DFT results

At the PBEsol + spin-orbit coupling level, tetragonal La5PtSe4 (lanthanum platinum selenide) (I4/mmm) shows an electron-phonon interaction constant λel-ph of 0.32, a partial λ of the lowest three phonon branches relative to λ_tot of 32 %, a superconducting transition temperature of 0.00 K, a superconducting critical temperature Tc (anisotropic calculation) of 0.00 K, a phonon-enhanced Sommerfeld coefficient of 16 mJ/(K² mol of formula units) and a sum of the spin-up and spin-down DOS at the Fermi energy of 0.53 per eV per atom.
According to GGA-PBEsol, hcp Ni (P6_3/mmc) has an EPC constant λ for minority-spin electrons of 0.51 and a λtr (minority spin) of 0.57.